Calculated properties

Compound & Symmetry & Theory & Result \\
\hline
trigonal AgPd$_2$Mg$_7$ & P3m1 & r²SCAN & plasma energy 6.15 eV; RMS Fermi velocity 8.79 ×10⁵ m/s; ρλ 12.1 ×10⁻¹⁶ Ω m²; minimum plasma frequency 5.54 eV; largest principal plasma frequency 6.43 eV; ρ × λ (best axis) 11.3 ×10⁻¹⁶ Ω m² \\
tetragonal ZnPb$_2$Ge$_2$O$_7$ & P$\bar{4}$2$_1$m & MACE-MPA-0 (machine-learned potential) & cell volume per atom 15.9 Å³/atom \\